Computed values

Formula; Space group; Method; Result
Na2CdGeS4; I-42m; AM05; "volume of the conventional unit cell 403.3 Å³; number of atoms in the cell 16"
SnRb4Cl6; R-3c; r2SCAN+rVV10; "unit cell volume (hexagonal axes, 66 atoms) 2135 Å³; volume per atom 32.35 Å³"
TaK2Br6; Fm-3m; r2SCAN; volume of the unit cell (Z = 4) 1149 Å³
NiTa2Se5; C2/c; r2SCAN+rVV10; "volume of the conventional unit cell 709.1 Å³; number of atoms in the cell 32"
InHf2C MAX phase; P63/mmc; PET-OMat-S (machine-learned potential); "conventional cell volume 142.2 Å³; number of atoms in the cell 8; volume per atom 17.77 Å³"
GaInAsP; R3m; r2SCAN; "unit-cell volume (hexagonal axes, 12 atoms) 291.0 Å³; volume per atom 24.25 Å³"
CrAl2GaO6; R3; r2SCAN+U; "unit-cell volume (hexagonal axes) 544.8 Å³; number of atoms in the cell 60"
Al7Ir; Pmmm; PET-OMAD-S (machine-learned potential); "volume of the unit cell 122.1 Å³; number of formula units Z 1"